Computed values

Task: estimate the r2SCAN+rVV10 with HSE06 band edges result for cubic PaN(110)/tetragonal CdZnTe2(112) [zincblende (110)] (remark: this method failed a lab check: a barrier's change between two metals on one substrate).
Answer: Schottky barrier Φn 0.676 eV and Schottky barrier Φp 0.853 eV

Q: What does r2SCAN+rVV10 with HSE06 band edges give for tetragonal V3B2(100)/monoclinic LuNbO4(110) (remark: this method failed a lab check: a barrier's change between two metals on one substrate)?
A: The Schottky barrier Φn is 0.75 eV and the Schottky barrier Φp is 4.45 eV.

Q: What does r2SCAN with hybrid band edges give for amorphous Ge0.7Al0.3O1.85 on 4H-SiC (remark: a learned potential made the glass; this method failed a lab check: barrier for electrons)?
A: The conduction band offset (barrier for electrons) is -0.005 eV.

Q: What does r2SCAN+rVV10 with HSE06 band edges give for the Ru(0001)/Sc2Si2O7(111) (thortveitite structure) interface?
A: The Schottky barrier Φn is 2.50 eV.

Task: estimate the r2SCAN with HSE06 band edges result for the interface between Pt3In and InAs(001) (remark: this method failed its lab check).
Answer: Schottky barrier Φn -0.51 eV and Schottky barrier Φp 0.75 eV

Q: What does r2SCAN with HSE06 band edges give for HfNi2Ga on β-Ga2O3(001) (remark: this method failed its lab check)?
A: The Schottky barrier Φn is -0.05 eV and the Schottky barrier Φp is 4.24 eV.

Q: What does r2SCAN+rVV10 with HSE06 band edges give for cubic HfN(100)/SiO2(110) [I-42d] (remark: this method failed a lab check: a barrier's change between two metals on one substrate)?
A: The Schottky barrier Φn is 2.21 eV and the Schottky barrier Φp is 5.62 eV.

Task: estimate the r2SCAN with HSE06 band edges result for the interface between Zr2Pd and Ge(110) (remark: this method failed its lab check).
Answer: Schottky barrier Φn 0.55 eV and Schottky barrier Φp 0.11 eV

Q: What does r2SCAN with HSE06 band edges give for the interface between Y5Si3 and Si(001), with Ga segregation (remark: this method failed its lab check)?
A: The Schottky barrier Φn is 0.19 eV and the Schottky barrier Φp is 0.93 eV.

Task: estimate the r2SCAN+rVV10 with HSE06 band edges result for cubic TbHg(100)/orthorhombic Ta3N5(110) (remark: this method failed a lab check: a barrier's change between two metals on one substrate; 4f levels left out).
Answer: Schottky barrier Φn 0.10 eV and Schottky barrier Φp 2.13 eV

Q: What does r2SCAN with HSE06 band edges give for NbB2 on BAs(001) (remark: this method failed a lab check: a barrier's change between two contacts on one III–V crystal; this method failed a lab check: a barrier's change between two nitrides or other such compounds on Si or Ge)?
A: The Schottky barrier Φn is 1.29 eV and the Schottky barrier Φp is 0.47 eV.

Task: estimate the r2SCAN+rVV10 with HSE06 band edges result for tetragonal RuO2(101)/tetragonal SrZnF4(101) (remark: this method failed a lab check: a barrier's change between two metals on one substrate).
Answer: Schottky barrier Φn 2.86 eV and Schottky barrier Φp 4.80 eV

Q: What does r2SCAN+rVV10 with HSE06 band edges give for hexagonal Ti2AlN(0001)/tetragonal Si3Ge(112) [diamond structure (110)] (remark: this method failed a lab check: a barrier's change between two metals on one substrate)?
A: The Schottky barrier Φn is 0.33 eV and the Schottky barrier Φp is 0.49 eV.

Q: What does r2SCAN+rVV10 with HSE06 band edges give for the ZrSiS/single-layer arsenene contact (remark: this method failed a lab check: a barrier's change between two contacts, against spectra)?
A: The Schottky barrier Φn is 1.243 eV and the Schottky barrier Φp is 0.862 eV.

Q: What does r2SCAN with HSE06 band edges give for the interface between Al and F-terminated diamond(001) (remark: this method failed its lab check)?
A: The Schottky barrier Φn is 1.19 eV and the Schottky barrier Φp is 4.10 eV.

Q: What does r2SCAN+rVV10 with HSE06 band edges give for the AgMg(110)/Si2N2O(110) (sinoite structure) interface?
A: The Schottky barrier Φn is 2.96 eV.